cubic MnGa4 in Im-3m was studied in r2SCAN, where its states at the Fermi level per eV per atom of its element (Mn 3d) equals 0.28, its states at the Fermi level per eV per atom of its element (Ga 4s) equals 0.011 and its states at the Fermi level per eV per atom of its element (Ga 4p) equals 0.19.
Sn4SbTe2S in P2/m was studied in r2SCAN+rVV10, where its states at the Fermi level per eV per atom of its element (S 3p) equals 0.17.
AcCuO3 in Pm-3m was studied in r2SCAN, where its states at the Fermi level per eV per atom of its element (Cu 3d) equals 0.11, its states at the Fermi level per eV per atom of its element (Ac 6d) equals 0.001, its states at the Fermi level per eV per atom of its element (Ac 5f) equals 0.002 and its states at the Fermi level per eV per atom of its element (O 2p) equals 0.068.
orthorhombic PuAl2Si2 in Imma was studied in r2SCAN, where its states at the Fermi level per eV per atom of its element (Pu 6d) equals 0.25, its states at the Fermi level per eV per atom of its element (Pu 5f) equals 1.05, its states at the Fermi level per eV per atom of its element (Al 3p) equals 0.094 and its states at the Fermi level per eV per atom of its element (Si 3p) equals 0.10.
orthorhombic Mg5Ir2Cu in Pbam was studied in r2SCAN, where its states at the Fermi level per eV per atom of its element (Ir 5d) equals 0.55 and its states at the Fermi level per eV per atom of its element (Cu 3d) equals 0.062.
trigonal Cs3Na2HgF9 in P-3m1 was studied in r2SCAN, where its states at the Fermi level per eV per atom of its element (Hg 5d) equals 1.22 and its states at the Fermi level per eV per atom of its element (F 2p) equals 0.86.
Mg4Ga2Sn3 in P-1 was studied in r2SCAN, where its states at the Fermi level per eV per atom of its element (Ga 4s) equals 0.11, its states at the Fermi level per eV per atom of its element (Ga 4p) equals 0.42, its states at the Fermi level per eV per atom of its element (Sn 5s) equals 0.068 and its states at the Fermi level per eV per atom of its element (Sn 5p) equals 0.40.
tetragonal Sc3MnIr4 in P4/mmm was studied in r2SCAN, where its states at the Fermi level per eV per atom of its element (Sc 3d) equals 0.15, its states at the Fermi level per eV per atom of its element (Mn 3d) equals 0.29 and its states at the Fermi level per eV per atom of its element (Ir 5d) equals 0.32.
rhombohedral Nb2Co3Ga2 in R3m was studied in r2SCAN, where its states at the Fermi level per eV per atom of its element (Nb 4d) equals 0.27, its states at the Fermi level per eV per atom of its element (Co 3d) equals 0.27, its states at the Fermi level per eV per atom of its element (Ga 4s) equals 0.003 and its states at the Fermi level per eV per atom of its element (Ga 4p) equals 0.11.
MgPdAl in Imma was studied in r2SCAN, where its states at the Fermi level per eV per atom of its element (Pd 4d) equals 0.18 and its states at the Fermi level per eV per atom of its element (Al 3p) equals 0.43.
Within r2SCAN, Ti2AuN in Cmcm is found to have a states at the Fermi level per eV per atom of its element (Ti 3d) of 0.54, a states at the Fermi level per eV per atom of its element (Au 5d) of 0.086 and a states at the Fermi level per eV per atom of its element (N 2p) of 0.034.
Within r2SCAN, monoclinic Sc6Si2AsSe3 in C2/m is found to have a states at the Fermi level per eV per atom of its element (Sc 3d) of 0.32, a states at the Fermi level per eV per atom of its element (Si 3p) of 0.092, a states at the Fermi level per eV per atom of its element (As 4s) of 0.001, a states at the Fermi level per eV per atom of its element (As 4p) of 0.045 and a states at the Fermi level per eV per atom of its element (Se 4p) of 0.042.
rhombohedral Zr2V3Ni in R-3m was studied in r2SCAN, where its states at the Fermi level per eV per atom of its element (Zr 4d) equals 0.66, its states at the Fermi level per eV per atom of its element (V 3d) equals 1.13 and its states at the Fermi level per eV per atom of its element (Ni 3d) equals 0.58.
Within r2SCAN+rVV10, L10 silver antimony ditelluride is found to have a states at the Fermi level per eV per atom of its element (Ag 4d) of 0.11, a states at the Fermi level per eV per atom of its element (Sb 5s) of 0.029, a states at the Fermi level per eV per atom of its element (Sb 5p) of 0.48, a states at the Fermi level per eV per atom of its element (Te 5s) of 0.029 and a states at the Fermi level per eV per atom of its element (Te 5p) of 0.32.
rhombohedral Cu2MnCr3O8 in R-3m was studied in r2SCAN+U, where its states at the Fermi level per eV per atom of its element (Cu 3d) equals 0.62, its states at the Fermi level per eV per atom of its element (Mn 3d) equals 0.077, its states at the Fermi level per eV per atom of its element (Cr 3d) equals 0.11 and its states at the Fermi level per eV per atom of its element (O 2p) equals 0.075.
YScPdAg in F-43m was studied in r2SCAN, where its states at the Fermi level per eV per atom of its element (Y 4d) equals 0.78, its states at the Fermi level per eV per atom of its element (Sc 3d) equals 0.93, its states at the Fermi level per eV per atom of its element (Pd 4d) equals 0.21 and its states at the Fermi level per eV per atom of its element (Ag 4d) equals 0.073.
Within r2SCAN, Zr2AuIn in Pmmm is found to have a states at the Fermi level per eV per atom of its element (Zr 4d) of 0.79, a states at the Fermi level per eV per atom of its element (Au 5d) of 0.12, a states at the Fermi level per eV per atom of its element (In 5s) of 0.020 and a states at the Fermi level per eV per atom of its element (In 5p) of 0.22.
Zr3Pt4Si4 in Immm was studied in r2SCAN, where its states at the Fermi level per eV per atom of its element (Zr 4d) equals 0.33, its states at the Fermi level per eV per atom of its element (Pt 5d) equals 0.14 and its states at the Fermi level per eV per atom of its element (Si 3p) equals 0.083.
Within r2SCAN, VMnCo2 in Fm-3m is found to have a states at the Fermi level per eV per atom of its element (V 3d) of 1.38, a states at the Fermi level per eV per atom of its element (Mn 3d) of 0.25 and a states at the Fermi level per eV per atom of its element (Co 3d) of 0.23.
Within r2SCAN, monoclinic Mg5Zn3 in C2/m is found to have a states at the Fermi level per eV per atom of its element (Zn 3d) of 0.005.
Within r2SCAN, tetragonal CoAg2Zn5 in I4/mmm is found to have a states at the Fermi level per eV per atom of its element (Co 3d) of 0.43, a states at the Fermi level per eV per atom of its element (Ag 4d) of 0.027 and a states at the Fermi level per eV per atom of its element (Zn 3d) of 0.005.
hexagonal diamond elemental tin in P6_3/mmc was studied in r2SCAN, where its states at the Fermi level per eV per atom of its element (Sn 5s) equals 0.001 and its states at the Fermi level per eV per atom of its element (Sn 5p) equals 0.019.
Within r2SCAN+rVV10, AgCdSb in F-43m is found to have a states at the Fermi level per eV per atom of its element (Ag 4d) of 0.076, a states at the Fermi level per eV per atom of its element (Cd 4d) of 0.005, a states at the Fermi level per eV per atom of its element (Sb 5s) of 0.022 and a states at the Fermi level per eV per atom of its element (Sb 5p) of 0.51.
LaAgIn3 in I4mm was studied in r2SCAN, where its states at the Fermi level per eV per atom of its element (La 5d) equals 0.49, its states at the Fermi level per eV per atom of its element (La 4f) equals 0.069, its states at the Fermi level per eV per atom of its element (Ag 4d) equals 0.032, its states at the Fermi level per eV per atom of its element (In 5s) equals 0.021 and its states at the Fermi level per eV per atom of its element (In 5p) equals 0.18.
Within r2SCAN, rhombohedral Ti6WIn in R-3m is found to have a states at the Fermi level per eV per atom of its element (Ti 3d) of 0.79, a states at the Fermi level per eV per atom of its element (W 5d) of 0.46, a states at the Fermi level per eV per atom of its element (In 5s) of 0.031 and a states at the Fermi level per eV per atom of its element (In 5p) of 0.52.
Within r2SCAN, Y2Rh4ZnGe3 in P-4m2 is found to have a states at the Fermi level per eV per atom of its element (Y 4d) of 0.91, a states at the Fermi level per eV per atom of its element (Rh 4d) of 0.52, a states at the Fermi level per eV per atom of its element (Zn 3d) of 0.020, a states at the Fermi level per eV per atom of its element (Ge 4s) of 0.052 and a states at the Fermi level per eV per atom of its element (Ge 4p) of 0.54.
Within r2SCAN, ScAuAl in P-62c is found to have a states at the Fermi level per eV per atom of its element (Sc 3d) of 0.62, a states at the Fermi level per eV per atom of its element (Au 5d) of 0.059 and a states at the Fermi level per eV per atom of its element (Al 3p) of 0.28.
Within r2SCAN, rhombohedral La6CoIr2Pd in R3 is found to have a states at the Fermi level per eV per atom of its element (La 5d) of 0.68, a states at the Fermi level per eV per atom of its element (La 4f) of 0.074, a states at the Fermi level per eV per atom of its element (Co 3d) of 0.34, a states at the Fermi level per eV per atom of its element (Ir 5d) of 0.15 and a states at the Fermi level per eV per atom of its element (Pd 4d) of 0.096.
Within r2SCAN, LaScZn17 in R3m is found to have a states at the Fermi level per eV per atom of its element (La 5d) of 0.64, a states at the Fermi level per eV per atom of its element (La 4f) of 0.078, a states at the Fermi level per eV per atom of its element (Sc 3d) of 0.82 and a states at the Fermi level per eV per atom of its element (Zn 3d) of 0.005.
hexagonal Ti4AuC3 in P6_3/mmc was studied in r2SCAN, where its states at the Fermi level per eV per atom of its element (Ti 3d) equals 0.63, its states at the Fermi level per eV per atom of its element (Au 5d) equals 0.10 and its states at the Fermi level per eV per atom of its element (C 2p) equals 0.076.
orthorhombic Ti3Nb2Pt in Cmmm was studied in r2SCAN, where its states at the Fermi level per eV per atom of its element (Ti 3d) equals 1.08, its states at the Fermi level per eV per atom of its element (Nb 4d) equals 1.01 and its states at the Fermi level per eV per atom of its element (Pt 5d) equals 0.18.
monoclinic La8Ag2In in C2/m was studied in r2SCAN, where its states at the Fermi level per eV per atom of its element (La 5d) equals 1.11, its states at the Fermi level per eV per atom of its element (La 4f) equals 0.12, its states at the Fermi level per eV per atom of its element (Ag 4d) equals 0.077, its states at the Fermi level per eV per atom of its element (In 5s) equals 0.050 and its states at the Fermi level per eV per atom of its element (In 5p) equals 0.52.